With MACE-MPA-0 (machine-learned potential), we obtain for a KNaPH(11-20) slab (P3m1) (film 7.4 angstroms in thickness) a surface energy of 0.36 J m-2.
With MACE-MPA-0 (machine-learned potential), we obtain for a ZrIn2(001) slab (I41/amd) (film 20.3 angstroms in thickness) a surface energy of 1.03 J m-2.
Calculations on a gamma-yttrium disilicate(001) slab (P21/c) with r2SCAN meta-GGA yield a surface energy of 1.40 J m-2.
Calculations on a hcp gold(11-20) slab (P63/mmc) (film 7.2 angstroms in thickness) with DFT-LDA (remark: doubtful: it includes the strain energy of another functional's geometry) yield a surface energy of 1.66 J m-2. When Au (Fm-3m) is measured, the mean surface energy is 1.39 J/m² (at melting point).
With r2SCAN meta-GGA, we obtain for a CrTa17N9(100) slab (P1) a surface energy of 3.09 J m-2.
Calculations on a tetraarsenic tetraselenide(10-1) slab (P21/c) with r2SCAN+rVV10 yield a surface energy of 0.20 J m-2.
Calculations on a Sr7PdGa16Te16Se16(210) slab (P2) with r2SCAN meta-GGA yield a surface energy of 0.34 J m-2.
With r2SCAN+U, we obtain for a BaMn3(P2O7)2(010) slab (P21/c) (outermost layer O (out of MnO3), subsurface PO, O, MnO2 (out of MnO3) and O) a surface energy of 0.69 J m-2.
Calculations on a Zn3BeS4(102) slab (I-42m) with r2SCAN+rVV10 yield a surface energy of 0.72 J m-2.
With PET-MAD-S 1.6 (machine-learned potential), we obtain for an AcZnAsO(101) slab (P4/nmm) (film 3.8 angstroms in thickness) a surface energy of 0.74 J m-2.
Calculations on a Pb4Bi3(4-3-11) slab (R-3) with r2SCAN+rVV10 yield a surface energy of 0.43 J m-2.
Calculations on a SrBi3(110) slab (Pm-3m) (outermost layer a half-occupied layer of Bi, subsurface SrBi) with r2SCAN+rVV10 yield a surface energy of 0.61 J m-2.